Calculated properties

DFT-r2SCAN run on BeAl2O4 (beryllium aluminum oxide) (space group P-3m1, No. 164) finished: total magnetic moment = 0.00 μB per formula unit